First-principles data

| Compound | Space group | experimental value | Theory | Result |
|---|---|---|---|---|
| AuPt4Y | #216 | - | r2SCAN meta-GGA | electron phonon coupling lambda 0.56; three lowest branches share of lambda 52 %; superconducting temperature 0.80 K; superconducting temperature anisotropic 0.84 K; superconducting temperature by McMillan's formula 0.94 K; superconducting temperature by Allen and Dynes formula 0.96 K |
| Zn2Dy | #74 | - | r2SCAN meta-GGA | electron phonon coupling lambda 0.49; three lowest branches share of lambda 31 %; superconducting temperature without 4f moments 0.75 K; superconducting temperature anisotropic without 4f moments 0.78 K; superconducting temperature by McMillan's formula without 4f moments 0.84 K; superconducting temperature by Allen and Dynes formula without 4f moments 0.86 K |
| Co4FeMn3 | #123 | - | DFT (PBEsol) | electron phonon coupling lambda (carriers by spin, minority) 0.11; transport electron phonon coupling (carriers by spin, minority) 0.10 |
| Fe5SiB2 | #140 | - | DFT (PBEsol) | electron phonon coupling lambda (carriers by spin, minority) 0.83; transport electron phonon coupling (carriers by spin, minority) 0.86 |
| Pt8Ti | #139 | - | r2SCAN meta-GGA | electron phonon coupling lambda 0.36; three lowest branches share of lambda 22 %; superconducting temperature 0.00 K; superconducting temperature anisotropic 0.13 K; Sommerfeld coefficient with phonon enhancement 28 mJ/(K² mol of formula units); states of both spins at Fermi level 0.96 per eV per atom |
| Ga3Tb | #194 | - | r2SCAN meta-GGA | electron phonon coupling lambda 0.35; three lowest branches share of lambda 20 %; superconducting temperature without 4f moments 0.00 K; superconducting temperature anisotropic without 4f moments 0.00 K; Sommerfeld coefficient with phonon enhancement 3.1 mJ/(K² mol of formula units); states of both spins at Fermi level 0.24 per eV per atom |
| Ba3GaAlGe2 | Imm2 | - | r2SCAN meta-GGA | electron phonon coupling lambda 0.35; three lowest branches share of lambda 16 %; superconducting temperature 0.00 K; superconducting temperature anisotropic 0.10 K; Sommerfeld coefficient with phonon enhancement 8.0 mJ/(K² mol of formula units); states of both spins at Fermi level 0.36 per eV per atom |
| TiNiP | Pnma | - | r2SCAN meta-GGA | electron phonon coupling lambda 0.39; three lowest branches share of lambda 15 %; superconducting temperature 0.34 K; superconducting temperature anisotropic 0.40 K; superconducting temperature by McMillan's formula 0.38 K; superconducting temperature by Allen and Dynes formula 0.38 K |
| Co2Pt3Cu | P4/mmm | - | DFT (PBEsol) | electron phonon coupling lambda (carriers by spin, minority) 0.41; transport electron phonon coupling (carriers by spin, minority) 0.50 |
| spinel Rh2CuS4 | #227 | superconducting temperature 4.8 K | r2SCAN meta-GGA | electron phonon coupling lambda 0.63; three lowest branches share of lambda 36 %; superconducting temperature 3.1 K; superconducting temperature anisotropic 3.2 K; superconducting temperature by McMillan's formula 3.6 K; superconducting temperature by Allen and Dynes formula 3.7 K |
| Sc3Ge7 | #65 | - | r2SCAN meta-GGA | electron phonon coupling lambda 0.52; three lowest branches share of lambda 16 %; superconducting temperature 1.4 K; superconducting temperature anisotropic 1.5 K; superconducting temperature by McMillan's formula 1.6 K; superconducting temperature by Allen and Dynes formula 1.6 K |